Computed values

According to r2SCAN meta-GGA, the (0001) face of Sr₃Al₂NbO₉ in P3̄m1 (top layer Al, then SrO₃ and, on the other side, top layer SrO₃, then Nb) has a surface energy averaged over both terminations of 1.94 J/m² and a mean direction-averaged surface stress (tensile positive) of -1.1 N/m.